{"formula": "anorpiment (As2S3)", "sg": "P-1", "xc": "AMSET without the carriers' screening of phonons (r2SCAN's bands fitted to HSE06's, with spin-orbit coupling)", "mobility of holes at 600 K by AMSET [cm²/(V s)]": 9, "peak power factor with holes at 600 K by AMSET [μW/(cm K²)]": 5.0, "Seebeck coefficient with 10¹⁹ holes per cm³ at 600 K by AMSET [μV/K]": 420, "peak figure of merit with holes at 600 K for an assumed lattice": 0.27, "mobility of holes at 600 K by AMSET along the second-best axis [cm²/(V s)]": 8, "rate at which polar phonons scatter holes in the pure crystal at 600 K [per ps]": 146.4}